Simulation summary

| compound | space group | system | method | remark | result |
|---|---|---|---|---|---|
| AgPb₅Cl₁₂ | C2/m, no. 12 | - | r²SCAN+rVV10 shifted to the HSE06 gap | - | refractive index at 589 nm at 36° to the c axis 1.97; RI at 589 nm (vibration direction 52° from a) 2.08; b-axis refractive index at 589 nm 2.26 |
| Cu₄In₃Bi | Pmm2, no. 25 | - | r2SCAN | - | volume 19.1 Å³/atom |
| CdTiGa2 | P4/mmm | - | PBEsol | - | formation enthalpy -0.28 eV per atom |
| L12 ZrPt₃ | - | (001) plane strained biaxially by +1.5%, remaining dimensions unchanged | PBEsol | - | frequency of the lowest Γ-point optical mode (negative values denote imaginary frequencies) 105.1 cm-1 |
| TiIrZn2 | F-43m | (110) surface, 10.8 Å film | r2SCAN | doubtful: the cell's symmetry or starting geometry may have kept it from a lower structure | work function Φ 4.46 eV |
| Ti₃GeO | Cmcm, no. 63 | - | r2SCAN | - | interband imaginary permittivity ε″ at 0.5 eV 65; interband imaginary permittivity ε″ at 0.75 eV 46; interband imaginary permittivity ε″ at 1 eV 36; interband imaginary permittivity ε″ at 1.25 eV 31; interband imaginary permittivity ε″ at 1.5 eV 26; interband imaginary permittivity ε″ at 2 eV 20 |
| CoBO3 | R-3c | - | r²SCAN+U | - | mean on-site force constant Φii of Co 473 N/m; mean on-site force constant Φii of B 611 N/m; mean on-site force constant Φii of O 410 N/m |
| La2O2Se | P63/mmc | - | r2SCAN | - | G 47.9 GPa; Young's modulus E 124 GPa; Poisson ratio (ν) 0.29; density 6.17 g/cm^3; incompressibility K 97.6 GPa; elastic anisotropy index Aᵁ 0.10 |
| Ag₂In₂SiSe₆ | Cc, no. 9 | neutral V_{Se} (site 4 of 6), 44-atom host supercell | HSE06 | - | largest displacement of a host atom 1.364 Å |
| CaAl₂As₂ | R3̄m, no. 166 | - | HSE06 | - | volume 23.3 Å³/atom |
| In₆GaSn₂ | C2/m, no. 12 | - | r2SCAN | - | average Bader charge of In 0.06 e; average Bader charge of Ga -0.10 e; average Bader charge of Sn -0.13 e |
| YAsO₃ | R3m, no. 160 | - | r2SCAN | - | ΔE_hull 77 meV per atom; cohesive energy Ec 5.69 eV per atom; density 4.05 g/cm^3 |
| cubic antiperovskite Mn₃AgN | - | (110) facet, terminated by a half layer of MnAgN, with 2 Mn beneath | r2SCAN | - | direction-averaged surface stress (tensile positive) 0.7 N/m |
| TlInCl₆ | C2, no. 5 | -3.6% (001) biaxial strain | HSE06+BSE | - | lowest direct exciton binding energy 1.268 eV; EX (lowest bright state) 2.835 eV; n at 589 nm including e–h interaction 2.066 |
| largely disordered Cr3Zr on amorphous ZrO2 | - | - | r2SCAN | a learned potential made the glass; this method failed its lab check | effective metal work function 3.618 eV |
| Mg₄Sn₃S₇ | Imm2, no. 44 | - | r2SCAN | - | me* 0.55 m_0 |
| BeZn₂SeTe₂ | P3m1, no. 156 | (112̄0) facet, d_slab = 4.1 Å | BEEF-vdW | doubtful: it includes the strain energy of another functional's geometry | surface energy σ 0.24 J/m2 |
| WNiP₂ | P6₃/mmc, no. 194 | - | r²SCAN + SOC | The undoped crystal's own electrons and holes change the coefficient by 10 μV/K or more up to 10²¹ per cm³ at 300 K, up to 10²¹ at 600 K and up to 10²¹ at 900 K, and the second set's often at heavier doping and lower temperature too. Those values, of which some even have their sign reversed, hang on the overlap, and on giving electrons and holes the same relaxation time. r2SCAN can close a real gap. HSE06 gives these bands no gap | ratio of electrical conductivity to relaxation time at 300 K without doping 230 ×10¹⁸ per Ω m s; ratio of electrical conductivity to relaxation time at 600 K without doping 230 ×10¹⁸ per Ω m s; ratio of electrical conductivity to relaxation time at 900 K without doping 230 ×10¹⁸ per Ω m s |
| hexagonal AlN(112̄0) on cubic Na₂Se(111) | - | - | r²SCAN+rVV10 with HSE06 band edges | - | valence band lineup (film measured from the substrate) -0.93 eV; conduction band lineup (film measured from the substrate) 1.77 eV |
| ordered NbW₀.₅Mo₄.₅ | Immm, no. 71 | - | PBEsol | - | compression modulus 268 GPa |
| Ba₂HfSe₄ | P2₁/m, no. 11 | - | r²SCAN+rVV10 | - | formation enthalpy -2.00 eV per atom |
| dolomite CaMg(CO₃)₂ | R3̄, no. 148 | Pm_{Ca}, under the most favorable growth conditions for the defect | r²SCAN with HSE06 band edges | - | defect formation energy at mid-gap 0.69 eV |
| MgZn₂O₃ | Cmc2₁, no. 36 | - | r2SCAN | - | G 45 GPa; Young's modulus E 121 GPa |
| C₂₂H₁₈Ag₄N₄O₈ | P1̄, no. 2 | - | r²SCAN+rVV10 | - | rate of change of the band gap with pressure -32.5 meV/GPa; calculated slope of Eg versus the natural logarithm of volume 0.91 eV; calculated volume deformation potential of the minimum direct band gap 0.88 eV; incompressibility K 28.1 GPa |
| Cr(110) on Y2Si2O7(111) (thortveitite structure) | - | - | r²SCAN+rVV10 with HSE06 band edges | the interface didn't stay intact | Ec − EF at the interface 2.33 eV |
| NiCoS₂ | P4̄m2, no. 115 | - | HSE06 | not the ground state; doubtful: it includes the strain energy of another functional's geometry | formation enthalpy -0.30 eV per atom |
| tetragonal TiAl₃(001)/tetragonal AlGaAs₂(100) [zincblende (110)] junction | - | - | r²SCAN+rVV10 | - | minimum atom–atom distance between film and substrate 2.62 Å; interface dipole barrier -0.38 eV |
| CsAsH | C2/m, no. 12 | - | r²SCAN+rVV10 | - | electron density-of-states effective mass 1.0 m_0; conduction-band effective DOS at 300 K 2.6e+19 cm^-3; spacing of the two lowest CBs 0.43 eV; effective mass of holes 0.59 m_0; hole DOS mass mdh 0.64 m_0; effective density of states in the valence band at 300 K 1.3e+19 cm^-3 |
| InZr4Se8 | R-3m | - | r²SCAN+rVV10 | - | calculated VBM–CBM gap 0.00 eV |
| ScLiSTe | R3̄m, no. 166 | - | PBE0-1/3 | - | calculated VBM–CBM gap 3.44 eV |
| CuAu-ordered CuInTe₂ | P4̄m2, no. 115 | holes | r²SCAN + SOC | The undoped crystal's own electrons and holes change the coefficient by 10 μV/K or more up to 10¹⁸ per cm³ at 300 K, up to 10¹⁹ at 600 K and up to 10²⁰ at 900 K, and the second set's often at heavier doping and lower temperature too. Those values, of which some even have their sign reversed, hang on the gap, and on giving electrons and holes the same relaxation time. r2SCAN usually makes a gap too narrow. HSE06 gives these bands a gap of 0.63 eV | Seebeck coefficient at 600 K and a carrier concentration of 1e+18 cm⁻³ -98 μV/K; Seebeck coefficient at 600 K and a carrier concentration of 1e+19 cm⁻³ 230 μV/K; Seebeck coefficient at 600 K and a carrier concentration of 1e+20 cm⁻³ 168 μV/K; Seebeck coefficient at 600 K and a carrier concentration of 1e+21 cm⁻³ 67 μV/K |
| CuBiSb₂ | P4/nmm, no. 129 | - | r²SCAN+rVV10 | - | density 8.17 g/cm^3; energy above the convex hull of competing phases 133 meV per atom; cohesive energy Ec 2.94 eV per atom; Fermi-level density of states 0.35 per eV per atom |